Calculated properties

Be2SrSi2O7 in Pmn2_1, No. 31 by DFT-HSE06 => calculated band gap 7.36 eV